Simulation summary

At the r²SCAN level, half-Heusler CoMnSb (F-43m) shows a ΔEf of -0.1 eV atom⁻¹.
At the r²SCAN level, the neptunium plutonium oxide Np2PuO6 (Immm) shows a cohesive energy per atom of 6.88 eV atom⁻¹, a density of 11.32 g/cm3 and a formation energy per atom including spin-orbit coupling of -3.662 eV atom⁻¹.
At the r2SCAN with HSE06 band edges level, erbium replacing tin in chalcopyrite SnBeAs2 (I-42d) (at the allowed chemical potentials that minimize its formation energy) shows a formation energy (EF = Eg/2) of 1.76 eV.
At the SOGGA level, aluminum replacing germanium in V2Ta2GeSi (P4mm) (substituted fraction x = 1/4) shows a density of states within about 0.4 eV of the Fermi energy of 0.536 states/eV per atom.
At the r²SCAN level, the rubidium calcium rhenium nitride RbCa2ReN4 (Pmn21) shows a calculated min. direct gap (incl. SOC) of 3.28 eV.
At the r²SCAN level, the hafnium nickel silicide Hf2NiSi2 (P4/mbm) shows a lightness (L*) of 76, a CIELAB a* (+ red, − green) of 3, a b* (CIELAB color) of 4 and a C* (CIELAB color) of 5.
At the r²SCAN level, CsSbClF3 (I-42m) shows an effective mass of electrons in the (001) plane of 0.92 m_0 and an electron effective mass along the c axis of 31 m_0.
At the r²SCAN level, the thulium osmium germanide Tm4Os7Ge6 (Im-3m) shows a ΔEf of -0.5 eV atom⁻¹.
According to GW (G0W0@r2SCAN), Ca2BN2F (Pnma) has a calculated smallest direct gap of 5.02 eV, a VBM quasiparticle weight Z of 0.78 and a QP weight at the CBM of 0.84.
According to r2SCAN + SOC, p-type conduction in calcium tin oxide CaSn2O3 (Pnma) has a S (600 K, doping 1e+18 cm⁻³) of 690 μV/K, a S (600 K, doping 1e+19 cm⁻³) of 492 μV/K, a S (600 K, doping 1e+20 cm⁻³) of 296 μV/K and a S (600 K, doping 1e+21 cm⁻³) of 117 μV/K.
According to r2SCAN+rVV10, cubic Cu3NbS4(100) deposited on kesterite-type Cu2ZnSnS4(001) has a d_min (film–substrate) of 2.26 Å.
At the r2SCAN+rVV10 level, SrTlTeI (R3m) shows an EFG Vzz (Tl) of -2.73 ×10²¹ V/m², a η of the EFG at Tl of 0.00, an EFG Vzz (Sr) of 0.51 ×10²¹ V/m², a η of the EFG at Sr of 0.00, a Sr quadrupolar coupling magnitude of 3.76 MHz and a frequency of the uppermost Sr NQR line of 0.627 MHz.